Computed values

Task: estimate the DFT (PBEsol) result for In2PAs in P3m1 (+1.2% biaxial strain in the (0001) plane).
Answer: lowest zone-center optical phonon frequency (negative if imaginary) 36.20 cm^-1

Task: estimate the DFT (PBEsol) result for lanthanum zinc silicide (LaZnSi) in No. 187 (+3% biaxial strain in the (0001) plane, other dimensions held).
Answer: lowest zone-center optical phonon frequency (negative if imaginary) 104.1 cm^-1

Task: estimate the r2SCAN meta-GGA result for In4PSb3 in No. 160.
Answer: lowest zone-center optical phonon frequency (negative if imaginary) 29.98 cm^-1

Task: estimate the PET-OMat-S (machine-learned potential) result for yttrium arsenide (Y3As2) in No. 166.
Answer: lowest zone-center optical phonon frequency (negative if imaginary) 80.04 cm^-1

Task: estimate the DFT (PBEsol) result for SrCu2S2 in P-3m1.
Answer: lowest zone-center optical phonon frequency (negative if imaginary) 66.49 cm^-1

Task: estimate the r2SCAN meta-GGA result for strontium hafnium niobium oxide (SrHfNb2O8) in No. 164 (on the lattice of SrHfV2O8).
Answer: lowest zone-center optical phonon frequency (negative if imaginary) -95.02 cm^-1, direction-averaged optical dielectric constant 3.600, orientationally averaged refractive index in the long-wavelength limit 1.897 and refractive index difference ne − no 0.002

Task: estimate the SevenNet-0+D3(BJ) (machine-learned potential) result for CuSiO3 in Pmma (remark: not the ground state).
Answer: lowest zone-center optical phonon frequency (negative if imaginary) 55.36 cm^-1

Task: estimate the r2SCAN meta-GGA result for Cs2SnCl2I2 in No. 139 (+1.6% biaxial strain in the (100) plane).
Answer: lowest zone-center optical phonon frequency (negative if imaginary) -92.06 cm^-1

Task: estimate the HSE06 hybrid DFT result for yttrium palladium zinc germanide (YPdZnGe2) in No. 119.
Answer: lowest zone-center optical phonon frequency (negative if imaginary) 60.12 cm^-1

Task: estimate the r2SCAN meta-GGA result for MgZn3Se3Te in No. 156 (+0.5% biaxial strain in the (11-20) plane).
Answer: lowest zone-center optical phonon frequency (negative if imaginary) 40.17 cm^-1

Task: estimate the GAM result for HfPdAgAl in F-43m (at 10 GPa).
Answer: lowest zone-center optical phonon frequency (negative if imaginary) 137.8 cm^-1

Task: estimate the SevenNet-l3i5 (machine-learned potential) result for Pb2MgSSe2 in No. 44.
Answer: lowest zone-center optical phonon frequency (negative if imaginary) 26.72 cm^-1

Q: What does DFT (PBEsol) give for calcium lanthanum platinum arsenide (CaLaPt2As2) in No. 164?
A: The lowest zone-center optical phonon frequency (negative if imaginary) is 20.33 cm^-1.

Q: What does r2SCAN meta-GGA give for Ta5Rh intermetallic in No. 12?
A: The lowest zone-center optical phonon frequency (negative if imaginary) is 113.9 cm^-1.

Q: What does r2SCAN meta-GGA give for Ga3AlN2P2 in Cm?
A: The lowest zone-center optical phonon frequency (negative if imaginary) is 87.92 cm^-1.

Task: estimate the DFT (PBEsol) result for Cd2Zn2SeS3 in No. 5 (on the lattice of Mg2Zn2SeS3).
Answer: lowest zone-center optical phonon frequency (negative if imaginary) 53.03 cm^-1, direction-averaged optical dielectric constant 6.572 and orientationally averaged refractive index in the long-wavelength limit 2.563